Computed values

crystal  space group  system  theory  remark  result
HgLiKS$_2$  I-4m2, No. 119  -  r2SCAN  -  distance to the convex hull 23 meV per atom; cohesive energy 2.76 eV atom⁻¹; density 4.42 g/cm³; formation energy E$_f$ calculated with spin–orbit coupling (SOC) -1.007 eV atom⁻¹
MnMgGe$_2$O$_6$  C2/c, No. 15  -  r2SCAN+U  without LO-TO splitting  ω$_{max}$(Γ) 845 cm-1
(100) Ni$_2$CoMoSi$_5$ surface  I-4m2, No. 119  film thickness 7.5 Å  vdW-DF2  -  electron work function 4.79 eV
(01-12) VAlO$_3$ surface  R-3, No. 148  -  r2SCAN  -  surface energy γ 1.57 J/m2
SnHf$_2$Ba$_3$O$_9$  P-3m1, No. 164  -  HISS+SOC  -  calculated E$_g$^dir 6.999 eV
HfY$_2$N$_3$  P-3m1, No. 164  -  r2SCAN  -  Bader volume averaged over Y sites 12.8 Å^3; Bader volume averaged over Hf sites 11.4 Å^3; Bader volume averaged over N sites 14.5 Å^3
Mg2GeSiN4  Pmn21  Si vacancy  HSE06  further charges may be stable  E(+3/+4) - E$_{VBM}$ 0.11 eV; E$_{CBM}$ - E(+3/+4) 3.86 eV; E(+2/+3) - E$_{VBM}$ 0.30 eV; E$_{CBM}$ - E(+2/+3) 3.67 eV; E(+1/+2) - E$_{VBM}$ 1.06 eV; E$_{CBM}$ - E(+1/+2) 2.91 eV
ZnCsPO$_4$  Pna2$_1$, No. 33  -  r2SCAN  -  hole mass along the a-axis 18 m_0; effective mass of holes in the c direction 21 m_0